Within HISS, a (0001) film of Mg6Ir2Rh (about 8 Å thick (on the ordered crystal's own axes), with Ag for the outermost Mg) is found to have a workfunction of 4.1 eV.

A two-dimensional (2D) nanosheet of Fe2NiTe2 (space group Ibam) (layer count 2) was studied in DFT (LDA), where its workfunction equals 4.3 eV.

Within DFT (r2SCAN), the CaYPt4Si4(101) surface (space group P4mm) (CaY termination above PtSi) is found to have a workfunction of 2.5 eV.